First-principles data

MACE-MPA-0 (machine-learned potential) run on Au2 Cu1 Sb1 Se4 (space group I-42m), under an applied pressure of 1 GPa (remark: without LO-TO splitting) finished: top optical phonon = 166 cm⁻¹
r²SCAN+rVV10 run on Br12 Pb1 Sr5 (space group C2/m) finished: field gradient Vzz (Pb) = 8.42 ×10²¹ V/m², field gradient's asymmetry (Pb) = 0.00
r2SCAN run on Ca2Pt4AgSb3 (space group P-4m2) finished: permittivity at 633 nm (ε1) = -2.3, permittivity at 633 nm (ε2) = 10
r2SCAN run on Sc5RhAg4 (space group P4/mmm) finished: plasma frequency = 4.90 eV, rms Fermi velocity = 5.13 ×10⁵ m/s, resistivity times mean free path = 10.9 ×10⁻¹⁶ Ω m², lowest plasma frequency = 4.20 eV, highest plasma frequency = 5.21 eV, resistivity times mean free path along best axis = 9.85 ×10⁻¹⁶ Ω m²